{"compound": "tetragonal iridium oxide", "space_group": "P4_2/mnm", "method": "r²SCAN", "E_f [eV atom⁻¹]": -0.9, "experiment": "formation enthalpy = -57.4 kcal/mol (298 K)"}
{"compound": "orthorhombic Na2TiO3", "space_group": "Imm2", "method": "HSE", "E_f [eV atom⁻¹]": -2.5, "experiment": "Na2TiO3 (phase not stated): formation enthalpy = -1576.1 kJ/mol (298 K)"}